Formula, Space group, Method, Result
Rb₂NaScCl₆, Fm3̄m, the Bethe-Salpeter equation (on r2SCAN's bands), total oscillator strength f_tot of the first bright exciton 1.58 per nm³; exciton singlet–triplet splitting 126.7 meV; first bright exciton's oscillator strength in its most strongly absorbed polarisation 1.6 per nm³; BSE binding energy of the lowest singlet exciton 1.958 eV; energy of the first bright exciton relative to the lowest singlet exciton 445 meV
aluminum thiophosphate, P4̄2c, the Bethe-Salpeter equation (on r2SCAN's bands), total oscillator strength f_tot of the first bright exciton 0.51 per nm³; exciton singlet–triplet splitting 323.4 meV; BSE binding energy of the lowest singlet exciton 1.202 eV; energy of the first bright exciton relative to the lowest singlet exciton 629 meV
Ca4Mg3H14, P-62m, the Bethe-Salpeter equation (on r2SCAN's bands), total oscillator strength f_tot of the first bright exciton 0.80 per nm³; exciton singlet–triplet splitting 125.0 meV; first bright exciton's oscillator strength in its most strongly absorbed polarisation 1.2 per nm³; BSE binding energy of the lowest singlet exciton 0.537 eV; energy of the first bright exciton relative to the lowest singlet exciton 0.000 meV; energy spacing from the lowest singlet exciton (S1) to the first nondark one 0.000 meV
ZnZrNb₂O₈, P2, the Bethe-Salpeter equation (on r2SCAN's bands), total oscillator strength f_tot of the first bright exciton 0.28 per nm³; exciton singlet–triplet splitting 74.6 meV; first bright exciton's oscillator strength in its most strongly absorbed polarisation 0.9 per nm³; BSE binding energy of the lowest singlet exciton 0.721 eV; energy of the first bright exciton relative to the lowest singlet exciton 0.000 meV; energy spacing from the lowest singlet exciton (S1) to the first nondark one 0.000 meV
KSn(SO₄)F, P1̄, the Bethe-Salpeter equation (on r2SCAN's bands), total oscillator strength f_tot of the first bright exciton 3.35 per nm³; exciton singlet–triplet splitting 767.3 meV; first bright exciton's oscillator strength in its most strongly absorbed polarisation 10.1 per nm³; BSE binding energy of the lowest singlet exciton 1.173 eV; energy of the first bright exciton relative to the lowest singlet exciton 0.000 meV